monoclinic Y3Fe2Ni4 (space group C2/m)
functional: r²SCAN
maximum spin moment within an atomic sphere: 2.85 μB

CoGa2TeO6 (space group C2/c)
functional: r2SCAN+U
ΔE_hull: 59 meV atom⁻¹
calculated density: 5.81 g/cm3
ΔEf with SOC: -1.661 eV per atom

orthorhombic TiPdSb (space group Pnma)
functional: r²SCAN
V/N: 18.4 Å^3/atom

tetragonal Zr2Pd2Sn (space group P4/mbm)
functional: r²SCAN
remark: metallic, and in good metals electrons carry most of the heat
ratio of bulk to shear moduli (K/G): 2.96
longitudinal sound velocity: 4.84 km/s
shear sound velocity: 2.34 km/s
average speed of sound: 2.63 km/s
Debye temperature (ΘD): 291 K
minimum lattice thermal conductivity: 0.74 W/(m·K)

orthorhombic Sr2Zn3 (space group Cmcm)
functional: r²SCAN
imaginary part of the dielectric constant due to interband transitions at 3 eV: 3.2
imaginary part of the dielectric constant due to interband transitions at 5 eV: 2.8

monoclinic Ca16AuSi7O32 (space group Cm)
functional: r²SCAN
E_form: -3.11 eV per atom

amorphous hafnium lanthanum zirconium oxide (La/(Hf+La+Zr) = 0.39, Zr/(Hf+La+Zr) = 0.15)
functional: r2SCAN+rVV10
remark: a learned potential made the glass; this method failed its lab check; its conductivities tend to be low
Allen-Feldman thermal conductivity at room temperature: 0.777 W/(m·K)
thermal diffusivity D at room temperature: 0.332 mm²/s

cubic MgPt7 (space group Fm-3m), (3 3 1) facet
functional: r²SCAN
surface energy γ: 1.89 J/m2